First-principles data

orthorhombic Li4Ca(BO3)2 in Pnnm, orthorhombic, calcium monovacancy; r2SCAN with HSE06 band edges (remark: further charges may be stable); transition level above valence band (-1/-2) 2.46 eV; transition level below conduction band (-1/-2) 4.22 eV
orthorhombic cesium mercury chloride (Cs3HgCl5) in Pnma, orthorhombic, (0 1 1) facet, top layer Cl, then Cl and Hg, from the bulk band edges; hybrid DFT (HSE06); surface ionization energy 7.7 eV
MgZnHfTiN4 in P2/m; PET-OMat-S (machine-learned potential); elastic Debye temperature 563.1 K
TiMn2Cd in P4/mmm; DFT (PBEsol) (remark: doubtful); density of states within about 0.2 eV of the Fermi level 0.790 states/eV per atom; mean Fermi velocity 2.217 10⁵ m/s; spin polarisation near the Fermi level -82.03 %; largest spin moment on one atom 2.467 μB